Computed values

We ran r2SCAN meta-GGA on Ga3ZnMg4 (space group No. 123) and found that its volume is 18.2 Å³ per atom.
We ran r2SCAN+rVV10 on (Ta2O5)0.471(SiO2)0.529 glass (remark: a learned potential made the glass; this method failed its lab check; its conductivities tend to be low) and found that its Allen-Feldman thermal conductivity at 300 K is 0.601 W/(m K) and its thermal diffusivity at 300 K is 0.312 mm²/s.
When Zn10Si9As4P12Te4 (space group No. 82) is calculated with r2SCANh, of the electrons alone, at long wavelengths, the refractive index is 3.066 and the birefringence is 0.004.
We ran SevenNet-0 (machine-learned potential) on InRh2YGe (space group No. 129) and found that its volume is 19.2 Å³ per atom.
We ran r2SCAN+U on Fe2CdTl3F9 (space group No. 5) and found that its electron mass (at 23° from [101]) is 0.46 m_e, its electron mass (along b) is 0.47 m_e and its electron mass (at 3° from [10−1]) is 0.78 m_e.
When Ir8La3Li (space group No. 160) is calculated with r2SCAN meta-GGA, the theoretical band gap is 0.00 eV.
When HgNa5S3 (space group No. 15) is calculated with r2SCAN meta-GGA, the plasma frequency is 1.35 eV, the rms Fermi velocity is 5.36 ×10⁵ m/s, the resistivity times mean free path is 160 ×10⁻¹⁶ Ω m², the lowest plasma frequency is 0.25 eV, the highest plasma frequency is 2.30 eV and the resistivity times mean free path along best axis is 56.4 ×10⁻¹⁶ Ω m².
We ran the study of doping limits (r2SCAN, against HSE06's band edges) on Sc2Li4O5 (space group No. 160) and found that its p-type doping limit above the valence-band top is 1.53 eV, its n-type doping limit below the conduction-band bottom is 1.20 eV and its lower doping limit is 1.20 eV.
We ran GGA-PBEsol on a neutral niobium antisite on the cobalt site in CoRhNb2 (space group No. 123) (32 atoms/cell) and found that its density of states within about 0.4 eV of the Fermi level is 0.944 states/eV per atom.
We ran r2SCAN+rVV10 with HSE06 band edges on ZnSe(100) grown on CuBS2(110) and found that its valence offset (film less substrate) is 0.814 eV and its conduction offset (film less substrate) is 0.420 eV.
When Al3Pd2Co (space group No. 123) is calculated with r2SCAN meta-GGA (remark: doubtful: the cells may be in different spin or electronic states, so their differences needn't come from the stated change), the lattice constant a is 2.931 Å and the lattice constant c is 9.291 Å.
When Pnma BaBr2(001) on P63/m AcBr3(10-10) is calculated with r2SCAN+rVV10 with HSE06 band edges, the valence offset (film less substrate) is 0.593 eV and the conduction offset (film less substrate) is 0.856 eV.